Computed values

Q: What does r²SCAN give for Sc5HfGa6 (space group Immm)?
A: The unit cell volume is 444.7 Å³, the number of formula units Z is 2 and the volume per atom is 18.53 Å³.

Task: estimate the GGA-PBE result for double perovskite LiLa2RuO6 (remark: not the ground state).
Answer: unit cell volume 252.4 Å³, number of formula units Z 2 and volume per atom 12.62 Å³

Task: estimate the PET-OMat-S+D3(BJ) (machine-learned potential) result for Sr2SSe (space group No. 123).
Answer: unit cell volume (4 atoms) 114.0 Å³

Q: What does rev-vdW-DF2 give for CdIn (space group Cmmm)?
A: The unit cell volume (12 atoms) is 294.8 Å³ and the volume per atom is 24.57 Å³.

Task: estimate the r²SCAN result for TiNb2ON4 (space group Cmc21).
Answer: cell volume 396.5 Å³ and number of formula units Z 4

Q: What does HSE give for BeZnSe2 (space group No. 8)?
A: The conventional cell volume (Z = 2) is 160.3 Å³.

Task: estimate the HSE03+SOC result for V5Os (space group Cmmm).
Answer: cell volume 156.7 Å³ and number of atoms in the cell 12

Q: What does r2SCAN+U give for Cu2MgO4 (space group I41/amd)?
A: The volume of the conventional unit cell is 313.0 Å³, the number of formula units Z is 4 and the volume per atom is 11.18 Å³.

Task: estimate the vdW-DF3-opt1 result for CaBr2 (calcium bromide) (space group No. 62).
Answer: volume of the unit cell (12 atoms) 379.4 Å³

Task: estimate the GGA-PBEsol result for NiWSb2 (space group P63/mmc).
Answer: conventional cell volume 147.0 Å³ and number of atoms in the cell 8

Q: What does r2SCAN+D4 give for NaAlS2 (space group No. 166)?
A: The volume of the unit cell (hexagonal axes) is 254.9 Å³ and the number of atoms in the cell is 12.

Q: What does r2SCAN+rVV10 give for Rb2NaRuBr6 (space group P21/c)?
A: The cell volume V is 601.2 Å³ and the number of atoms in the cell is 20.

Q: What does HSE06+D3 give for Ba2I3Br (space group No. 115)?
A: The unit-cell volume is 268.6 Å³ and the number of atoms in the cell is 6.

Task: estimate the r2SCAN+U+rVV10 result for CaVBr4 (space group C2/m).
Answer: conventional cell volume (12 atoms) 346.2 Å³

Task: estimate the GGA-PBEsol result for Hg4SSe3 (space group No. 6).
Answer: unit cell volume (8 atoms) 223.6 Å³

Task: estimate the r²SCAN result for Ca48TiGe7O64 (space group Fm-3m).
Answer: cell volume V (Z = 4) 6648 Å³